First-principles data

formula  space group  theory  result
Au2CuSc3  P4/mmm  DFT-r2SCAN  field gradient Vzz (Cu) 1.47 ×10²¹ V/m²; field gradient's asymmetry (Cu) 0.00; quadrupole coupling size (Cu) 7.84 MHz; highest NQR line (Cu) 3.92 MHz
Fe3Al2  R-3m  r²SCAN+DMFT at 600 K with a fixed double counting, paramagnetic  paramagnet's gap by DMFT 0.0 eV; largest instantaneous local moment along one axis by DMFT 2.05 μB; paramagnet's largest lasting local moment along one axis by DMFT 1.20 μB